Lu2Sn2O7 (space group Fd-3m), O vacancy, site 48f at 0.41 0.12 0.12, in the growth that favours it most by r2SCAN with HSE06 band edges (remark: further charges may be stable) → defect formation energy ΔH$_{D}$,q (q = +2, E$_{F}$ = E$_{V}$) -3.89 eV, defect formation energy ΔH$_{D}$,q (q = +1, E$_{F}$ = E$_{V}$) -1.37 eV, defect formation energy ΔH$_{D}$,q (q = 0, E$_{F}$ = E$_{V}$) 0.98 eV
NdBa$_{2}$SbO$_{6}$ (space group R-3, No. 148), $\mathrm{Va_{Ba}}$ defect, in the growth that favours it most by r2SCAN with HSE06 band edges → defect formation energy ΔH$_{D}$,q (q = +2, E$_{F}$ = E$_{V}$) 3.48 eV, defect formation energy ΔH$_{D}$,q (q = +1, E$_{F}$ = E$_{V}$) 3.16 eV, defect formation energy ΔH$_{D}$,q (q = -1, E$_{F}$ = E$_{V}$) 4.59 eV, defect formation energy ΔH$_{D}$,q (q = -2, E$_{F}$ = E$_{V}$) 5.64 eV
K$_{4}$GeSe$_{4}$ (space group P-43n, No. 218), $\mathrm{H_{i}}$ defect, in the growth that favours it most by r2SCAN+rVV10 with HSE06 band edges → defect formation energy ΔH$_{D}$,q (q = +1, E$_{F}$ = E$_{V}$) 0.08 eV, defect formation energy ΔH$_{D}$,q (q = 0, E$_{F}$ = E$_{V}$) 2.14 eV, defect formation energy ΔH$_{D}$,q (q = -1, E$_{F}$ = E$_{V}$) 4.48 eV
ordered ZnGe$_{0.5}$Si$_{0.5}$N$_{2}$ (space group I-4, No. 82), $\mathrm{Va_{Zn}}$ defect, site 2c at 0 0.5 0.25, in equilibrium with the phases into which the crystal would decompose by r2SCAN with HSE06 band edges → defect formation energy ΔH$_{D}$,q (q = +4, E$_{F}$ = E$_{V}$) 4.11 eV, defect formation energy ΔH$_{D}$,q (q = -1, E$_{F}$ = E$_{V}$) 6.58 eV, defect formation energy ΔH$_{D}$,q (q = -2, E$_{F}$ = E$_{V}$) 8.35 eV
CuAu-ordered In$_{0.5}$Ga$_{0.5}$P, $\mathrm{P_{i}}$ defect, in the growth that favours it most by r2SCAN with HSE06 band edges → defect formation energy ΔH$_{D}$,q (q = +3, E$_{F}$ = E$_{V}$) 2.15 eV, defect formation energy ΔH$_{D}$,q (q = +2, E$_{F}$ = E$_{V}$) 2.45 eV, defect formation energy ΔH$_{D}$,q (q = +1, E$_{F}$ = E$_{V}$) 1.82 eV, defect formation energy ΔH$_{D}$,q (q = 0, E$_{F}$ = E$_{V}$) 2.69 eV, defect formation energy ΔH$_{D}$,q (q = -1, E$_{F}$ = E$_{V}$) 3.86 eV
Ga$_{2}$TeSe$_{2}$ (space group I4$_{1}$md, No. 109), $\mathrm{Va_{Te}}$ defect, in the growth that favours it most by r2SCAN+rVV10 with HSE06 band edges (remark: further charges may be stable) → defect formation energy ΔH$_{D}$,q (q = +2, E$_{F}$ = E$_{V}$) 1.83 eV, defect formation energy ΔH$_{D}$,q (q = +1, E$_{F}$ = E$_{V}$) 2.15 eV, defect formation energy ΔH$_{D}$,q (q = 0, E$_{F}$ = E$_{V}$) 2.06 eV, defect formation energy ΔH$_{D}$,q (q = -1, E$_{F}$ = E$_{V}$) 3.52 eV, defect formation energy ΔH$_{D}$,q (q = -2, E$_{F}$ = E$_{V}$) 5.30 eV
chalcopyrite SnMgP$_{2}$, $\mathrm{Va_{Mg}}$ defect, in the growth that favours it most by r2SCAN with HSE06 band edges (remark: further charges may be stable) → defect formation energy ΔH$_{D}$,q (q = +1, E$_{F}$ = E$_{V}$) 1.94 eV, defect formation energy ΔH$_{D}$,q (q = 0, E$_{F}$ = E$_{V}$) 2.80 eV, defect formation energy ΔH$_{D}$,q (q = -2, E$_{F}$ = E$_{V}$) 4.78 eV
HfScCuSe$_{4}$ (space group Imma, No. 74), $\mathrm{Va_{Se}}$ defect, site 8i at 0.24 0.25 0.01, in the growth that favours it most by r2SCAN with HSE06 band edges (remark: further charges may be stable) → defect formation energy ΔH$_{D}$,q (q = +2, E$_{F}$ = E$_{V}$) 1.52 eV, defect formation energy ΔH$_{D}$,q (q = +1, E$_{F}$ = E$_{V}$) 2.08 eV, defect formation energy ΔH$_{D}$,q (q = 0, E$_{F}$ = E$_{V}$) 2.67 eV